Calculated properties

r²SCAN+rVV10 gives BrH$_{2}$Tb [R-3m] a per-atom electron population of the occupied Tb(5d) states of 2.0, a barycentre of the filled part of the Tb 5d band referenced to the valence band edge E$_{v}$ of -3.81 eV, a per-atom electron population of the occupied H(1s) states of 1.2, a barycentre of the filled part of the H 1s band referenced to the valence band edge E$_{v}$ of -3.91 eV, a per-atom electron population of the occupied Br(4p) states of 5.3 and a barycentre of the filled part of the Br 4p band referenced to the valence band edge E$_{v}$ of -3.53 eV.